Calculated properties

formula & space group & functional & result \\
\hline
Al2YSi2 & P-3m1 & r2SCAN meta-GGA & unit cell volume (Z = 1) 100.1 Å³ \\
AgRh4Ti5 & P4/mmm & DFT-LDA & unit cell volume (10 atoms) 145.5 Å³ \\
Cs2SI2Br4 & I4/mmm & r2SCAN meta-GGA & unit cell volume 673.4 Å³; number of formula units Z 2 \\
Pb2Ir4Cu3 & P-3m1 & DFT (PBEsol) & conventional cell volume (9 atoms) 137.2 Å³; volume per atom 15.24 Å³ \\
TaCsOBrCl3 & P1 & vdW-DF3-opt1 & unit cell volume 184.2 Å³; number of formula units Z 1 \\
beta-germanium nitride & - & r2SCAN meta-GGA & unit cell volume (14 atoms) 172.6 Å³ \\
AlGaFe & I4mm & r2SCAN meta-GGA & unit-cell volume (6 atoms) 74.92 Å³; volume per atom 12.49 Å³ \\
Zn3Mg3S2Se2Te2 & C2 & DFT (PBEsol) & volume of the conventional unit cell 597.7 Å³; number of formula units Z 2; volume per atom 24.90 Å³ \\
Hf3TaC2N2 & P4/mmm & PET-OMat-S (machine-learned potential) & conventional cell volume 94.22 Å³; number of formula units Z 1; volume per atom 11.78 Å³ \\
LiAgIn4Se6I2 & P1 & DFT (PBEsol) & unit cell volume 416.6 Å³; number of atoms in the cell 14 \\
LuSF & P4/nmm & PET-OMat-S (machine-learned potential) & unit cell volume 91.98 Å³; number of formula units Z 2 \\
AlScYN3 & Pmmm & PET-MAD-S 1.6+D3(BJ) (machine-learned potential) & volume of the unit cell 137.5 Å³; number of atoms in the cell 12; volume per atom 11.46 Å³ \\